| Formula | Symmetry | System | Functional | Remark | Result |
|---|---|---|---|---|---|
| MnFeSc₂O₆ | P2₁/m, #11 | - | r²SCAN+U | - | computed band gap 1.74 eV |
| R-3m NaErS2(0001) on P63mc PbI2(0001) [4H polytype] | - | - | r²SCAN+rVV10 | - | work of separation 0.23 J m-2; d_min (film–substrate) 3.31 Å |
| β-(Al₀.₆₂₅Ga₀.₃₇₅)₂O₃–β-AlIn₀.₂₅Ga₀.₇₅O₃ heterointerface grown on β-AlIn₀.₂₅Ga₀.₇₅O₃(−201) | - | - | a dielectric-dependent hybrid + SOC | this method failed a lab check: barrier for holes | VBM of β-(Al0.625Ga0.375)2O3 relative to β-AlIn0.25Ga0.75O3 -0.259 eV |
| CsLiBa₂TiNb₂O₁₀ | C2/m, #12 | - | r2SCAN | - | percentage of total facet area from the dominant form in the equilibrium morphology 83 %; equilibrium crystal shape (ECS) flatness 9.38; elongation of the equilibrium morphology 1.08 |
| nickel dioxide | R-3m, #166 | conduction-band electrons | HSE06 + SOC | - | S at carrier concentration 1e+18 cm⁻³ and T = 900 K -790 uV/K; S at carrier concentration 1e+19 cm⁻³ and T = 900 K -591 uV/K; S at carrier concentration 1e+20 cm⁻³ and T = 900 K -394 uV/K; S at carrier concentration 1e+21 cm⁻³ and T = 900 K -206 uV/K |
| Ca₂NdNbO₆(11-2) surface | P2₁/c, #14 | - | r2SCAN | - | surface energy per unit area 1.14 J m-2 |
| NiCuS₂ | P-4m2, #115 | - | SCAN+rVV10 | - | electronic DOS in a window of about ±0.4 eV centered on the Fermi energy 0.913 states/eV per atom |
| B₃AlP₃As | Amm2, #38 | at a pressure of 3 GPa | PBEsol | - | electronic DOS in a window of about ±0.2 eV centered on the Fermi energy 0.071 states/eV per atom |
| Nb₂Co₃Si | P6₃/mmc, #194 | - | PBEsol+DMFT at 600 K with a fixed double counting | - | minimum of the magnetic-ion character at the VBM and at the CBM (DMFT, 0 if gapless or if the gap is set by a wide band) 0.00 % |
| La₃IrIn₃Sn₂ | P-62m, #189 | Y_La defect, 16.7% Y substitution | PBEsol | - | electronic DOS in a window of about ±0.4 eV centered on the Fermi energy 0.396 states/eV per atom |
| Ba7Bi4O | C2/m | holes | HSE06 + SOC | - | S at carrier concentration 1e+18 cm⁻³ and T = 300 K 620 uV/K; S at carrier concentration 1e+19 cm⁻³ and T = 300 K 422 uV/K; S at carrier concentration 1e+20 cm⁻³ and T = 300 K 229 uV/K; S at carrier concentration 1e+21 cm⁻³ and T = 300 K 58 uV/K |
| Tb₂Cu(SO₄)₂(OH)₄ | P2₁/c, #14 | - | r²SCAN+U | - | non-4f contribution to the total magnetic moment 0.00 μB per formula unit |